Simulation summary

DFT (r2SCAN) gives WFe3 (space group P4/mmm) an energy above hull of 103 meV/atom, a cohesive energy of 5.39 eV/atom, a states at Fermi level of 0.52 per eV per atom, an unenhanced Sommerfeld coefficient of 4.88 mJ/(mol K²), a density of 11.61 g/cm³ and a formation energy with spin-orbit coupling of 0.107 eV/atom. DFT (r2SCAN) gives orthorhombic RhPd3Sb2 (space group Ibam) an energy above hull of 38 meV/atom, a cohesive energy of 4.23 eV/atom, a states at Fermi level of 0.43 per eV per atom, an unenhanced Sommerfeld coefficient of 6.12 mJ/(mol K²), a density of 10.38 g/cm³ and a formation energy with spin-orbit coupling of -0.419 eV/atom. DFT (r2SCAN) predicts that tetragonal ordered Ga0.8Al0.2 (space group P4/mmm) has an energy above hull of 94 meV/atom, a cohesive energy of 2.90 eV/atom, a states at Fermi level of 0.38 per eV per atom, an unenhanced Sommerfeld coefficient of 0.89 mJ/(mol K²) and a density of 5.31 g/cm³. DFT (r2SCAN) predicts that tetragonal CaLaPd5Sb2 (space group P4/mmm) has an energy above hull of 102 meV/atom, a cohesive energy of 4.28 eV/atom, a states at Fermi level of 0.22 per eV per atom, an unenhanced Sommerfeld coefficient of 4.68 mJ/(mol K²), a density of 8.51 g/cm³ and a formation energy with spin-orbit coupling of -0.757 eV/atom.